DFT results

| Compound | Space group | Theory | Conventional cell volume (10 atoms) [Å³] | Volume per atom [Å³] |
|---|---|---|---|---|
| HfZrBr4Cl4 | P2, #3 | optB88-vdW | 297.6 | 29.76 |